DFT results

We ran DFT (r2SCAN) on monoclinic La2FeCoGe2C (space group #8) and found that its V<sub>zz</sub>(C) is -2.67 ×10²¹ V/m² and its EFG asymmetry parameter η at the C site is 0.13. We ran DFT (r2SCAN) on monoclinic Pt<sub>2</sub>CuAu<sub>6</sub> (space group C2/m) and found that its V<sub>zz</sub>(Cu) is 0.27 ×10²¹ V/m², its EFG asymmetry parameter η at the Cu site is 0.31, its absolute value of eQV_zz/h at the copper nucleus is 1.41 MHz and its highest nuclear quadrupole resonance frequency of copper is 0.716 MHz. When monoclinic Li<sub>4</sub>Ca<sub>2</sub>MgSi<sub>2</sub>N<sub>6</sub> (space group C2/m) is calculated with DFT (r2SCAN), the V<sub>zz</sub>(Si) is 2.78 ×10²¹ V/m² and the EFG asymmetry parameter η at the Si site is 0.41. We ran DFT (r2SCAN) on rhombohedral MgNi<sub>2</sub>Sn<sub>4</sub> (space group R-3m) and found that its V<sub>zz</sub>(Mg) is -1.99 ×10²¹ V/m², its EFG asymmetry parameter η at the Mg site is 0.00, its absolute value of eQV_zz/h at the magnesium nucleus is 9.59 MHz, its highest nuclear quadrupole resonance frequency of magnesium is 2.88 MHz, its V<sub>zz</sub>(Ni) is 0.32 ×10²¹ V/m² and its EFG asymmetry parameter η at the Ni site is 0.00. We ran r2SCAN+rVV10 on orthorhombic Li<sub>4</sub>Ba<sub>3</sub>Sb<sub>4</sub> (space group Immm) and found that its V<sub>zz</sub>(Li) is 0.04 ×10²¹ V/m². We ran r2SCAN+rVV10 on orthorhombic CaSn<sub>2</sub>S<sub>4</sub> (space group Ama2) and found that its V<sub>zz</sub>(Ca) is -2.35 ×10²¹ V/m², its EFG asymmetry parameter η at the Ca site is 0.23, its absolute value of eQV_zz/h at the calcium nucleus is 2.32 MHz and its highest nuclear quadrupole resonance frequency of calcium is 0.494 MHz. When triclinic C<sub>12</sub>H<sub>12</sub>ClNO<sub>3</sub> (space group P-1) is calculated with r2SCAN+rVV10, the V<sub>zz</sub>(N) is -6.70 ×10²¹ V/m², the EFG asymmetry parameter η at the N site is 0.23, the absolute value of eQV_zz/h at the nitrogen nucleus is 3.31 MHz, the highest nuclear quadrupole resonance frequency of nitrogen is 2.67 MHz, the V<sub>zz</sub>(Cl) is 35.1 ×10²¹ V/m² and the EFG asymmetry parameter η at the Cl site is 0.10. We ran r2SCAN+U on rhombohedral BaCo<sub>3</sub>(CO<sub>3</sub>)<sub>4</sub> (space group R3) and found that its V<sub>zz</sub>(Ba) is -9.86 ×10²¹ V/m², its EFG asymmetry parameter η at the Ba site is 0.00, its absolute value of eQV_zz/h at the barium nucleus is 56.3 MHz, its highest nuclear quadrupole resonance frequency of barium is 28.1 MHz, its V<sub>zz</sub>(Co) is 9.36 ×10²¹ V/m² and its EFG asymmetry parameter η at the Co site is 0.23. When cubic SrCu<sub>4</sub>Sn (space group F-43m) is calculated with DFT (r2SCAN), the V<sub>zz</sub>(Sr) is 0.00 ×10²¹ V/m², the V<sub>zz</sub>(Cu) is -5.11 ×10²¹ V/m², the EFG asymmetry parameter η at the Cu site is 0.00, the absolute value of eQV_zz/h at the copper nucleus is 27.2 MHz, the highest nuclear quadrupole resonance frequency of copper is 13.6 MHz and the V<sub>zz</sub>(Sn) is 0.00 ×10²¹ V/m². When hexagonal CaYPd<sub>4</sub>In<sub>2</sub> (space group P-6m2) is calculated with DFT (r2SCAN), the V<sub>zz</sub>(In) is 17.5 ×10²¹ V/m², the EFG asymmetry parameter η at the In site is 0.00, the absolute value of eQV_zz/h at the indium nucleus is 326 MHz and the highest nuclear quadrupole resonance frequency of indium is 54.3 MHz. When monoclinic AgPO<sub>3</sub> (space group P2<sub>1</sub>/c) is calculated with DFT (r2SCAN), the V<sub>zz</sub>(Ag) is -12.2 ×10²¹ V/m², the EFG asymmetry parameter η at the Ag site is 0.18, the V<sub>zz</sub>(P) is -7.41 ×10²¹ V/m² and the EFG asymmetry parameter η at the P site is 0.64. When tetragonal Y<sub>2</sub>Ir<sub>3</sub>ZnSi<sub>4</sub> (space group P-4m2) is calculated with DFT (r2SCAN), the V<sub>zz</sub>(Y) is 4.47 ×10²¹ V/m², the EFG asymmetry parameter η at the Y site is 0.45, the V<sub>zz</sub>(Zn) is 0.91 ×10²¹ V/m², the EFG asymmetry parameter η at the Zn site is 0.00, the absolute value of eQV_zz/h at the zinc nucleus is 2.70 MHz and the highest nuclear quadrupole resonance frequency of zinc is 0.809 MHz.